DFT results

Q: What does DFT (r2SCAN) give for PtCo₄Hf₅ in P4/mmm?
A: The plasma frequency is 3.56 eV, the square root of the mean-square Fermi velocity is 3.69 ×10⁵ m/s, the figure of merit ρ0λ is 16.4 ×10⁻¹⁶ Ω m², the minimum plasma energy ħω_p is 1.18 eV, the ωp,max is 4.28 eV and the electrical resistivity times electron mean free path (ρ·λ) for transport along the best axis is 11.5 ×10⁻¹⁶ Ω m².

Task: estimate the hybrid DFT (HSE06) result for the point defect Va_H in C₁₇H₁₅N₃O₄S in P1̄ (site 2i at 0.18 0.68 0.92).
Answer: ε(1+/0) − Ev 0.23 eV and Ec − ε(1+/0) 2.70 eV

Task: estimate the DFT (r2SCAN) result for BiRhBa₄ in C2/c.
Answer: calculated E_gap 0.00 eV

Q: What does DFT (r2SCAN) give for Tm₂SrS₄ in Pnma?
A: The E_form is -2.47 eV atom⁻¹.

Q: What does hybrid DFT (HSE06) give for Hf₂N₂Se in Immm?
A: The E_form is -1.75 eV atom⁻¹.

Task: estimate the DFT (r2SCAN) result for Al₂Cu₃Zr in P6/mmm.
Answer: product of resistivity and electron mean free path along the least favourable axis 14.9 ×10⁻¹⁶ Ω m² and transport spin polarisation -8 %

Task: estimate the DFT (r2SCAN) result for ZnCu₅Ni₆ in Immm.
Answer: density of electronic states at εF 0.78 per eV per atom

Task: estimate the DFT (r2SCAN) result for YPSe in Pnma.
Answer: calculated E_gap 0.51 eV